crystal & symmetry & method & remark & result \\
\hline
BiPd$_6$V & P4/mmm, #123 & r2SCAN & - & unit cell volume 127.4 Å³; number of formula units Z 1 \\
PtHf$_2$S$_4$Se$_2$ & C2/m, #12 & rVV10 & - & cell volume V (Z = 2) 410.8 Å³; volume per atom 22.82 Å³ \\
Ga$_3$AgAs$_2$Te$_2$ & P$\bar{4}$m2, #115 & PBEsol & - & unit cell volume (8 atoms) 209.2 Å³ \\
ferruccite (sodium tetrafluoroborate) & Cmcm, #63 & revPBE+D3 & - & unit cell volume 305.3 Å³; number of atoms in the cell 24 \\
zirconyl nitrate (ZrO(NO$_3$)$_2$) & Pnma, #62 & r²SCAN+rVV10 & - & volume of the conventional unit cell 506.4 Å³; number of formula units Z 4 \\
RhTi$_3$Hf$_2$ & R$\bar{3}$m, #166 & SevenNet-0 (machine-learned potential) & - & unit-cell volume (hexagonal axes, Z = 3) 326.0 Å³ \\
Sc$_3$YLu$_2$O$_9$ & P3m1, #156 & PBEsol & - & cell volume V 177.6 Å³; number of formula units Z 1; volume per atom 11.84 Å³ \\
Al$_3$Pd$_2$PtZr$_3$ & P$\bar{6}$2m, #189 & PET-OMat-S (machine-learned potential) & doubtful: it relaxed to a cell whose proportions differ from the given one's by over 8% & volume of the conventional unit cell 161.4 Å³; number of atoms in the cell 9 \\
CaSbSe$_2$F & P4/nmm, #129 & r²SCAN+rVV10 & - & unit cell volume 224.1 Å³; number of atoms in the cell 10 \\
NbTa$_3$C$_4$ & Pm$\bar{3}$m, #221 & PET-MAD-S 1.6 (machine-learned potential) & - & unit cell volume 89.15 Å³; number of atoms in the cell 8 \\
CuGaSSe & I212121 & r2SCAN & - & unit cell volume (16 atoms) 322.2 Å³ \\
Ba2Ag4InSn3 & P-4m2 & MS-B86bl & - & volume of the unit cell (Z = 1) 266.6 Å³ \\
Rh$_2$Eu$_2$Ge & Immm, #71 & PBE & - & volume of the unit cell (Z = 2) 216.3 Å³; volume per atom 21.63 Å³ \\
AlGa$_3$N$_2$P$_2$ & R3m, #160 & r²SCAN+rVV10 & - & unit-cell volume (hexagonal axes, 24 atoms) 370.9 Å³ \\
Ti3GaC4 & Pm-3m & r2SCAN & - & unit cell volume 82.08 Å³; number of formula units Z 1; volume per atom 10.26 Å³ \\
ilmenite-type MnGeO3 & R-3 & PBEsol & - & conventional cell volume (hexagonal axes, Z = 6) 313.9 Å³; volume per atom 10.46 Å³ \\
SnIn$_2$ZnAs$_4$ & I$\bar{4}$2m, #121 & HSE06 & - & volume of the conventional unit cell (Z = 2) 431.8 Å³; volume per atom 26.99 Å³ \\
MnHg$_2$F$_6$ & P$\bar{1}$, #2 & r²SCAN+U+rVV10 & - & volume of the unit cell 258.1 Å³; number of formula units Z 2 \\
Sn$_2$La$_6$ON & Fm$\bar{3}$m, #225 & r2SCAN & - & unit cell volume 1051 Å³; number of formula units Z 4 \\
pyrite-type RhSe2 & Pa-3 & r2SCAN & - & cell volume V 221.4 Å³; number of atoms in the cell 12 \\
magnesium orthovanadate (Mg$_3$V$_2$O$_8$) & R$\bar{3}$m, #166 & r2SCAN & - & unit cell volume (hexagonal axes, 39 atoms) 435.2 Å³; volume per atom 11.16 Å³ \\
MoHfO$_5$ & C2/m, #12 & PBEsol & - & volume of the conventional unit cell 393.9 Å³; number of atoms in the cell 28 \\
NaLi3Cl4 & Imm2 & r2SCAN & - & cell volume 343.6 Å³; number of formula units Z 2 \\
Li$_4$Ag$_3$NaSe$_4$ & P$\bar{4}$3m, #215 & PBE & - & cell volume V (12 atoms) 252.1 Å³; volume per atom 21.00 Å³ \\